Calculated properties

[PBEsol] NaKIn2O2 (space group Cm, #8): unit cell volume = 244.6 Å³, number of atoms in the cell = 12, volume per atom = 20.39 Å³
[PET-OMat-S (machine-learned potential)] NiAs-type molybdenum mononitride (space group P63/mmc, #194): unit cell volume (4 atoms) = 40.32 Å³, volume per atom = 10.08 Å³